Task: estimate the r²SCAN+rVV10 result for Ba2GaAl (space group R3m, rhombohedral).
Answer: formation energy -0.38 eV/atom

Q: What does r2SCAN meta-GGA give for AgCuHfSe3 (space group Cmcm)?
A: The electron mass (along a) is 0.29 m_e, the electron mass (along b) is 0.50 m_e and the electron mass (along c) is 2.5 m_e.

Task: estimate the r²SCAN shifted to the HSE06 gap result for Mg2CdP2 (space group P3m1).
Answer: computed onset above band gap 0.43 eV, onset of direct absorption at 10 per μm 2.67 eV, direct absorption at 589 nm 2.9 per μm and efficiency of an ideal solar cell 0.5 μm thick by direct absorption 19.5 %

Q: What does r²SCAN+U give for LiMoP2O7 (space group P21, monoclinic)?
A: The elastic constant (C11) is 114 GPa, the elastic constant (C12) is 50.3 GPa, the elastic constant (C13) is 53.4 GPa, the elastic constant (C22) is 120 GPa, the elastic constant (C23) is 59.3 GPa and the elastic constant (C33) is 120 GPa.

Q: What does r2SCAN meta-GGA give for Sr2Zn3AlGe4 (space group P-4m2)?
A: The mean Bader charge (Sr) is 1.39 e, the mean Bader charge (Zn) is 0.05 e, the mean Bader charge (Al) is 1.43 e and the mean Bader charge (Ge) is -1.09 e.

Task: estimate the HSE06 hybrid DFT result for Sn on In's site in amorphous InGaZnO4 (mean over sites) (remark: this method failed its lab check; a learned potential made the glass; only 3 of 6 sites gave a value).
Answer: effective correlation energy U (charge 0) -1.02 eV

Q: What does DFT (PBEsol) give for a Ga_N⁰ center (next to 1 B) in Ga2BN3 (space group Imm2, orthorhombic) (30-site supercell) (remark: doubtful)?
A: The computed widest gap near the Fermi level is 0.952 eV.

Q: What does r2SCAN meta-GGA give for CaFeSi3 (space group I4mm)?
A: The permittivity at 633 nm (ε1) is -2.6 and the permittivity at 633 nm (ε2) is 20.